Compound, Symmetry, Theory, Lowest q = 0 optical phonon frequency ν_opt (minus sign if imaginary) [cm^-1], Tr(κ_L)/3 at 300 K [W/m-K], Lattice thermal conductivity perpendicular to the c axis at 300 K [W/m-K], c-axis lattice thermal conductivity at 300 K [W/m-K], Lattice thermal conductivity (κ_xx + κ_yy + κ_zz)/3 at 300 K with one isotope per element [W/m-K]
KNbS2, P-6m2, DFT (r2SCAN), 117.2, 14.36, 17.77, 7.528, 14.66